Within r2SCAN, the complex formed by a gallium-for-silicon substitution and a carbon-on-silicon antisite defect in 4H-SiC is found to have a lowest energy found relative to the nearest-neighbour configuration for defects 4.36 Å apart in charge state -1 of 0.06 eV.